Calculated properties

SevenNet-l3i5 (machine-learned potential) gives Mg4Co (I4/m) a cell volume of 191.1 Å³ and a number of atoms in the cell of 10.

DFT (LDA) predicts that AsP (#164) (remark: doubtful: it relaxed to a cell whose proportions differ from the given one's by over 8%) has a volume of the unit cell (4 atoms) of 80.34 Å³.

DFT (LDA) gives N4Nb2TaZr (#156) a conventional cell volume (Z = 1) of 84.55 Å³ and a volume per atom of 10.57 Å³.

DFT-r2SCAN gives FeB-type LaSi a unit cell volume (Z = 4) of 207.0 Å³.

HSE06+D3 predicts that CsGaAl2As2Te2 (P42/mmc) has a volume of the conventional unit cell of 446.4 Å³ and a number of atoms in the cell of 16.

PET-OMat-S (machine-learned potential) gives CGaZr2 MAX phase a cell volume V of 136.8 Å³, a number of formula units Z of 2 and a volume per atom of 17.10 Å³.

SevenNet-l3i5 (machine-learned potential) gives Y3Mg2Ga (C2/m) a cell volume V (Z = 2) of 305.8 Å³.

DFT-r2SCAN gives YAuAl (P-6m2) a unit cell volume of 126.8 Å³, a number of atoms in the cell of 6 and a volume per atom of 21.14 Å³.

MACE-MPA-0 (machine-learned potential) gives NbO8VW2 (#35) (remark: doubtful: it relaxed to a cell whose proportions differ from the given one's by over 8%) a unit-cell volume (Z = 2) of 287.0 Å³.

r2SCAN+U gives K2CrReO6 (Fm-3m) a unit cell volume of 464.4 Å³ and a number of formula units Z of 4.

r2SCAN+rVV10 predicts that AsBaClPb (#25) has a cell volume V (4 atoms) of 129.7 Å³ and a volume per atom of 32.43 Å³.

DFT-r2SCAN gives GeO2 (I41/amd) a unit cell volume (12 atoms) of 124.1 Å³ and a volume per atom of 10.34 Å³.